## tetragonal CaMnZn [P4/nmm]
PET-OMat-S (machine-learned potential) results
cell volume: 129.3 Å³
number of formula units Z: 2